First-principles data

With r2SCAN+rVV10, we obtain for P63/mmc Ti2InN(0001) on Pnnm InS(101) (remark: this method failed a lab check: work of separation) a work of separation W_sep of 3.58 J/m2.
Calculations on Sc6HfIn [P4/mmm] with DFT (r2SCAN) yield an EFG tensor eigenvalue Vzz for Hf of 0.46 ×10²¹ V/m², a Hf quadrupolar asymmetry parameter ηQ of 0.00, a magnitude of e²qQ/h at the Hf site of 37.4 MHz, a highest zero-field quadrupole resonance frequency of the Hf nuclei of 8.02 MHz, an EFG tensor eigenvalue Vzz for In of 6.54 ×10²¹ V/m² and an In quadrupolar asymmetry parameter ηQ of 0.00.
With DFT (r2SCAN), we obtain for MnRb2H5 [P4/mmm] a mean Rb Bader volume of 28.3 Å³, a mean Mn Bader volume of 11.9 Å³ and a mean H Bader volume of 12.6 Å³.
With r2SCAN+rVV10, we obtain for NiS (10-11) on top of BiGaO3 (010) a shortest film–substrate distance of 2.64 Å.